Q: What does AM05 give for Hf3ZrV4Ge4 (space group No. 107) (remark: doubtful: it includes the strain energy of another functional's geometry)?
A: The ΔE_mix vs. P4/nmm HfVGe and P4/nmm ZrVGe is 0.582 meV atom⁻¹.